Formula & Space group & System & Theory & Remark & Calculated energy band gap [eV] \\
\hline
BaTeS3 & Pnma & (001) surface, 16.5 Å film & HISS & - & 3.2 \\
K$_2$PdP$_2$ & #63 & - & HSE & - & 1.8 \\
Na$_2$HgSiS$_3$Se & #8 & - & GW (G0W0@PBE) & - & 2.3 \\
CdZn5S6 & R3 & - & HSE & - & 3.1 \\
K$_2$PbBi$_2$ & #72 & - & HISS & doubtful & 0.4 \\
NaBrF$_2$ & #166 & P = 15 GPa & PBE0 & - & 2.9 \\
LiTlDyCl$_5$ & #15 & - & HSE & 4f levels left out & 5.3 \\
LuYInGa & #99 & - & HSE & - & 0.0 \\
MnSe5 & P2/m & - & r²SCAN+rVV10 & - & 0.4 \\
Cs$_4$Pb$_4$I$_3$Cl$_9$ & #6 & +3% biaxial strain parallel to (100), zero out-of-plane strain & HSE & - & 3.4 \\
ordered BaBr$_{1.5}$Cl$_{0.5}$ & #224 & - & HSE & - & 6.0 \\
La$_3$CoSi$_3$ & #2 & - & HSE & - & 0.0 \\